## Pd5Au6 (space group Cmmm)
DFT-r2SCAN results
computed energy gap: 0.00 eV

## orthorhombic MnFeGe (space group Pmmn, no. 59), external pressure of 4 GPa
DFT-HSE06 results
D(E) averaged from about 0.2 eV below to about 0.2 eV above EF: 0.440 states/eV per atom
spin polarization around the Fermi energy: -28.26 %
largest single-site spin moment (m_max): 4.155 Bohr magnetons

## cubic Gd₃Sb₅O₁₂ (space group I4̄3m, no. 217)
DFT-r2SCAN results
electron occupation of the 5d subshell per gadolinium atom: 1.1
centroid of the occupied Gd 5d PDOS (E_VBM = 0): -3.26 eV
electron occupation of the 4f subshell per gadolinium atom: 7.1
centroid of the occupied Gd 4f PDOS (E_VBM = 0): -2.80 eV
electron occupation of the 5s subshell per antimony atom: 1.5
centroid of the occupied Sb 5s PDOS (E_VBM = 0): -5.98 eV

## trigonal TiMo₃S₄Se₄ (space group P3m1, no. 156)
r²SCAN+D3(BJ) results
cell length a: 3.272 Å
cell parameter along the c axis: 25.22 Å
ρ_calc: 5.540 g/cm3
mean nearest-neighbour distance: 2.449 Å

## monoclinic MgZn₇O₈ (space group Cm, no. 8), (010) surface, outermost layer Zn₄O₄, subsurface MgZn₃O₄, from the bulk band edges
DFT-HSE06 results
surface ionization potential: 7.14 eV

## rhombohedral K₄YAc₃O₈ (space group R3̄m, no. 166)
DFT-r2SCAN results
electron mass m* in the basal (ab) plane: 0.43 m0
electron effective mass me* along the c direction: 0.48 m0

## tetragonal Ti₅Se₄ (space group I4/m, no. 87)
DFT-r2SCAN results
ρ_calc: 5.55 g/cm3

## Ca3Ta3NbN8 (space group R-3m)
DFT-r2SCAN results
main component Vzz of the EFG tensor at Ca: -3.21 ×10²¹ V/m²
asymmetry parameter η of the Ca EFG tensor: 0.16
unsigned quadrupole coupling constant (QCC) of Ca: 3.16 MHz
highest-frequency Ca NQR line: 0.676 MHz
main component Vzz of the EFG tensor at Ta: 6.21 ×10²¹ V/m²
asymmetry parameter η of the Ta EFG tensor: 0.01

## orthorhombic Ba₂SrF₆ (space group Immm, no. 71)
DFT-r2SCAN results
rms displacement u_rms of F along [100] at T = 298 K: 0.111 Å
root mean square displacement (RMSD) of F along the crystallographic b axis at 298 K: 0.110 Å
root mean square atomic displacement (F, ∥ c, 298 K): 0.110 Å

## tetragonal BaSrH₂Cl₂ (space group P4mm, no. 99)
DFT-HSE06 results
computed energy gap: 4.87 eV

## tetragonal LaRu₂SiAs (space group I4mm, no. 107)
DFT-PBEsol results
D(E) averaged from about 0.2 eV below to about 0.2 eV above EF: 0.451 states/eV per atom

## scheelite-type AgTcO4 (space group I41/a)
DFT-r2SCAN results
closest Tc–O contact distance: 1.73 Å
closest Ag–O contact distance: 2.50 Å